First-principles data

At the r2SCAN level, Pd6Al (R-3m) shows a states at the Fermi level per eV per atom of its element (Pd 4d) of 0.81 and a states at the Fermi level per eV per atom of its element (Al 3p) of 0.24.
According to r2SCAN, Er2Fe3Si5 (P4/mnc) has a states at the Fermi level per eV per atom of its element (Er 5d) of 0.26, a states at the Fermi level per eV per atom of its element (Fe 3d) of 0.63 and a states at the Fermi level per eV per atom of its element (Si 3p) of 0.10.
According to r2SCAN, HfWMn2 (Fm-3m) has a states at the Fermi level per eV per atom of its element (Hf 5d) of 0.15, a states at the Fermi level per eV per atom of its element (W 5d) of 0.15 and a states at the Fermi level per eV per atom of its element (Mn 3d) of 0.28.
At the r2SCAN level, CaLa2Ni4In2 (C2/m) shows a states at the Fermi level per eV per atom of its element (Ca 3d) of 0.26, a states at the Fermi level per eV per atom of its element (La 5d) of 0.84, a states at the Fermi level per eV per atom of its element (La 4f) of 0.068, a states at the Fermi level per eV per atom of its element (Ni 3d) of 0.56, a states at the Fermi level per eV per atom of its element (In 5s) of 0.036 and a states at the Fermi level per eV per atom of its element (In 5p) of 0.57.
At the r2SCAN level, BaSrRh2Sn2 (P4mm) shows a states at the Fermi level per eV per atom of its element (Ba 5d) of 0.90, a states at the Fermi level per eV per atom of its element (Sr 4d) of 0.77, a states at the Fermi level per eV per atom of its element (Rh 4d) of 0.99, a states at the Fermi level per eV per atom of its element (Sn 5s) of 0.023 and a states at the Fermi level per eV per atom of its element (Sn 5p) of 0.64.
At the r2SCAN level, Ga17Al12 (I-43m) shows a states at the Fermi level per eV per atom of its element (Ga 4s) of 0.12, a states at the Fermi level per eV per atom of its element (Ga 4p) of 0.26 and a states at the Fermi level per eV per atom of its element (Al 3p) of 0.21.
According to r2SCAN, Sc3Cu4Ge2Si2 (Immm) has a states at the Fermi level per eV per atom of its element (Sc 3d) of 0.39, a states at the Fermi level per eV per atom of its element (Cu 3d) of 0.074, a states at the Fermi level per eV per atom of its element (Ge 4s) of 0.014, a states at the Fermi level per eV per atom of its element (Ge 4p) of 0.22 and a states at the Fermi level per eV per atom of its element (Si 3p) of 0.082.
According to r2SCAN, Sc6Ge2SiTe3 (C2/m) has a states at the Fermi level per eV per atom of its element (Sc 3d) of 0.19, a states at the Fermi level per eV per atom of its element (Ge 4s) of 0.00, a states at the Fermi level per eV per atom of its element (Ge 4p) of 0.11, a states at the Fermi level per eV per atom of its element (Si 3p) of 0.10, a states at the Fermi level per eV per atom of its element (Te 5s) of 0.001 and a states at the Fermi level per eV per atom of its element (Te 5p) of 0.069.
At the r2SCAN level, LaNiIrGe2 (P4/nmm) shows a states at the Fermi level per eV per atom of its element (La 5d) of 0.50, a states at the Fermi level per eV per atom of its element (La 4f) of 0.057, a states at the Fermi level per eV per atom of its element (Ni 3d) of 0.38, a states at the Fermi level per eV per atom of its element (Ir 5d) of 0.27, a states at the Fermi level per eV per atom of its element (Ge 4s) of 0.031 and a states at the Fermi level per eV per atom of its element (Ge 4p) of 0.22.
According to r2SCAN, MnRh (Cmmm) has a states at the Fermi level per eV per atom of its element (Mn 3d) of 0.39 and a states at the Fermi level per eV per atom of its element (Rh 4d) of 0.81.
According to r2SCAN, NaLi3Rh2O6 (C2/m) has a states at the Fermi level per eV per atom of its element (Rh 4d) of 0.96 and a states at the Fermi level per eV per atom of its element (O 2p) of 0.26.
At the r2SCAN level, LaGeSi (Imma) shows a states at the Fermi level per eV per atom of its element (La 5d) of 0.49, a states at the Fermi level per eV per atom of its element (La 4f) of 0.15, a states at the Fermi level per eV per atom of its element (Ge 4s) of 0.11, a states at the Fermi level per eV per atom of its element (Ge 4p) of 0.27 and a states at the Fermi level per eV per atom of its element (Si 3p) of 0.23.
According to r2SCAN, Pd12Au6In (R-3) has a states at the Fermi level per eV per atom of its element (Pd 4d) of 1.01, a states at the Fermi level per eV per atom of its element (Au 5d) of 0.19, a states at the Fermi level per eV per atom of its element (In 5s) of 0.052 and a states at the Fermi level per eV per atom of its element (In 5p) of 0.14.
According to r2SCAN, Sc3Ag2 (I4/mmm) has a states at the Fermi level per eV per atom of its element (Sc 3d) of 0.79 and a states at the Fermi level per eV per atom of its element (Ag 4d) of 0.055.
According to r2SCAN, CaTa2Ir2 (I4/mmm) has a states at the Fermi level per eV per atom of its element (Ca 3d) of 0.39, a states at the Fermi level per eV per atom of its element (Ta 5d) of 0.63 and a states at the Fermi level per eV per atom of its element (Ir 5d) of 0.18.
According to r2SCAN, LaCoNb2N4 (Cmcm) has a states at the Fermi level per eV per atom of its element (La 5d) of 0.045, a states at the Fermi level per eV per atom of its element (La 4f) of 0.030, a states at the Fermi level per eV per atom of its element (Co 3d) of 0.51, a states at the Fermi level per eV per atom of its element (Nb 4d) of 0.24 and a states at the Fermi level per eV per atom of its element (N 2p) of 0.058.
According to r2SCAN, Sr6RhAg2 (P21/c) has a states at the Fermi level per eV per atom of its element (Sr 4d) of 0.55, a states at the Fermi level per eV per atom of its element (Rh 4d) of 0.12 and a states at the Fermi level per eV per atom of its element (Ag 4d) of 0.016.
According to r2SCAN, SrCoPH (P4/nmm) has a states at the Fermi level per eV per atom of its element (Sr 4d) of 0.14, a states at the Fermi level per eV per atom of its element (Co 3d) of 0.47, a states at the Fermi level per eV per atom of its element (P 3p) of 0.25 and a states at the Fermi level per eV per atom of its element (H 1s) of 0.009.
According to r2SCAN, Y6NiS5 (C2/m) has a states at the Fermi level per eV per atom of its element (Y 4d) of 0.41, a states at the Fermi level per eV per atom of its element (Ni 3d) of 0.14 and a states at the Fermi level per eV per atom of its element (S 3p) of 0.047.
According to r2SCAN, Sc5Pd4Sn (P4/mmm) has a states at the Fermi level per eV per atom of its element (Sc 3d) of 0.77, a states at the Fermi level per eV per atom of its element (Pd 4d) of 0.19, a states at the Fermi level per eV per atom of its element (Sn 5s) of 0.051 and a states at the Fermi level per eV per atom of its element (Sn 5p) of 0.22.
At the r²SCAN+rVV10 level, PdTe (R-3m) shows a states at the Fermi level per eV per atom of its element (Pd 4d) of 0.26, a states at the Fermi level per eV per atom of its element (Te 5s) of 0.023 and a states at the Fermi level per eV per atom of its element (Te 5p) of 0.63.
At the r2SCAN level, Mg3Au3Zn2 (Immm) shows a states at the Fermi level per eV per atom of its element (Au 5d) of 0.054 and a states at the Fermi level per eV per atom of its element (Zn 3d) of 0.005.
At the r2SCAN level, Ti3FeIr2Ga2Al (Amm2) shows a states at the Fermi level per eV per atom of its element (Ti 3d) of 0.40, a states at the Fermi level per eV per atom of its element (Fe 3d) of 0.36, a states at the Fermi level per eV per atom of its element (Ir 5d) of 0.14, a states at the Fermi level per eV per atom of its element (Ga 4s) of 0.012, a states at the Fermi level per eV per atom of its element (Ga 4p) of 0.19 and a states at the Fermi level per eV per atom of its element (Al 3p) of 0.21.
At the r²SCAN+rVV10 level, Ba2GaGeAs (Pmmn) shows a states at the Fermi level per eV per atom of its element (Ba 5d) of 0.046, a states at the Fermi level per eV per atom of its element (Ga 4s) of 0.00, a states at the Fermi level per eV per atom of its element (Ga 4p) of 0.064, a states at the Fermi level per eV per atom of its element (Ge 4s) of 0.001, a states at the Fermi level per eV per atom of its element (Ge 4p) of 0.048 and a states at the Fermi level per eV per atom of its element (As 4s) of 0.00.
At the r²SCAN+rVV10 level, La8Ge3Te4S (R-3m) shows a states at the Fermi level per eV per atom of its element (La 5d) of 0.48, a states at the Fermi level per eV per atom of its element (La 4f) of 0.063, a states at the Fermi level per eV per atom of its element (Ge 4s) of 0.001, a states at the Fermi level per eV per atom of its element (Ge 4p) of 0.11, a states at the Fermi level per eV per atom of its element (Te 5s) of 0.002 and a states at the Fermi level per eV per atom of its element (Te 5p) of 0.060.
At the r2SCAN level, Ca2RhPt3Al4 (P-4m2) shows a states at the Fermi level per eV per atom of its element (Ca 3d) of 0.28, a states at the Fermi level per eV per atom of its element (Rh 4d) of 0.23, a states at the Fermi level per eV per atom of its element (Pt 5d) of 0.17 and a states at the Fermi level per eV per atom of its element (Al 3p) of 0.41.
At the r2SCAN level, C14 LuMg2 (P63/mmc) shows a states at the Fermi level per eV per atom of its element (Lu 5d) of 1.46 and a states at the Fermi level per eV per atom of its element (Lu 4f) of 0.001.
According to r2SCAN, La3Pd4P4 (Immm) has a states at the Fermi level per eV per atom of its element (La 5d) of 0.42, a states at the Fermi level per eV per atom of its element (La 4f) of 0.059, a states at the Fermi level per eV per atom of its element (Pd 4d) of 0.25 and a states at the Fermi level per eV per atom of its element (P 3p) of 0.24.
According to r2SCAN, LaRh4Bi (F-43m) has a states at the Fermi level per eV per atom of its element (La 5d) of 0.13, a states at the Fermi level per eV per atom of its element (La 4f) of 0.053, a states at the Fermi level per eV per atom of its element (Rh 4d) of 0.54, a states at the Fermi level per eV per atom of its element (Bi 6s) of 0.027 and a states at the Fermi level per eV per atom of its element (Bi 6p) of 0.17.
At the r²SCAN+U level, NdNiO2 (P4/mmm) shows a states at the Fermi level per eV per atom of its element (Nd 5d) of 0.14, a states at the Fermi level per eV per atom of its element (Ni 3d) of 0.33 and a states at the Fermi level per eV per atom of its element (O 2p) of 0.011.
At the r2SCAN level, Pd2InTe (P21/c) shows a states at the Fermi level per eV per atom of its element (Pd 4d) of 0.19, a states at the Fermi level per eV per atom of its element (In 5s) of 0.082, a states at the Fermi level per eV per atom of its element (In 5p) of 0.20, a states at the Fermi level per eV per atom of its element (Te 5s) of 0.025 and a states at the Fermi level per eV per atom of its element (Te 5p) of 0.37.
At the r2SCAN level, SrY(BO3)2 (R-3) shows a states at the Fermi level per eV per atom of its element (Sr 4d) of 0.061, a states at the Fermi level per eV per atom of its element (Y 4d) of 0.13, a states at the Fermi level per eV per atom of its element (B 2p) of 0.008 and a states at the Fermi level per eV per atom of its element (O 2p) of 0.88.